First-principles data

monoclinic Bi3AsTe3 (P2_1/m, monoclinic) by HSE (remark: without spin-orbit coupling) => calculated Eg 0.38 eV
rhombohedral YIr3Si7 (R-3c, rhombohedral) by r²SCAN => reflectivity at 450 nm 48 %, reflectivity at 550 nm 46 %, reflectivity at 633 nm 47 %, reflectivity at 650 nm 48 %
hexagonal Mo3ReC2 (P-6m2, hexagonal) by r²SCAN => shear modulus μ 110 GPa, Young modulus 297 GPa
orthorhombic Cu2MgSiSe2Te2 (Fmm2, orthorhombic) by MACE-MPA-0 (machine-learned potential) => atomic volume 25.4 Å³/atom